Calculations on Ni₄Fe₄PdS₈ (F-43m) with r²SCAN yield a log moment slope with log volume of 0.92 and a hydrostatic bulk modulus of 81.2 GPa.

Calculations on Y₂MgAg₃ (P-3m1) with r²SCAN yield a volume of 22.1 Å³ per atom.

With r²SCAN, we obtain for Ba₂PtTiO₆ (Fm-3m) an energy above hull of 19 meV/atom, a cohesive energy of 5.71 eV/atom, a density of 7.91 g/cm³ and a formation energy with spin-orbit coupling of -2.570 eV/atom.

Calculations on Ba₆O₅F (C2/m) with r²SCAN yield a resistivity times mean free path along worst axis of 41.0 ×10⁻¹⁶ Ω m².